| crystal | space group | method | result |
|---|---|---|---|
| Ba2Am(BO3)2 | C2/m | DFT (r2SCAN) | magnetic moment on the americium atom 6.12 μ_B |
| La2Sc2CBi2 | I4/mmm, tetragonal | r²SCAN+rVV10 | magnetic moment on the lanthanum atom 0.08 μ_B; magnetic moment on the scandium atom 0.13 μ_B |